{"formula": "TlPbNaBr6", "sg": "P312", "xc": "DD-r2SCANH", "calculated electronic band gap [eV]": 2.63}
{"formula": "PuLiCsS3", "sg": "P2_1/m", "xc": "HSE06", "calculated electronic band gap [eV]": 1.77}